Compound & Symmetry & Method & Modulus of rigidity [GPa] & Young's modulus (Y) [GPa] & Negative ratio of transverse to axial strain & Density [g/cc] & Hydrostatic bulk modulus [GPa] & Universal anisotropic index \\
\hline
GaPdLu & Pnma, orthorhombic & r²SCAN & 31.9 & 87.4 & 0.37 & 10.4 & 111 & 0.95 \\
MoVCaO$_{6}$ & Cc, monoclinic & r2SCAN+U & 49.2 & 128 & 0.30 & 4.17 & 97.2 & 0.94 \\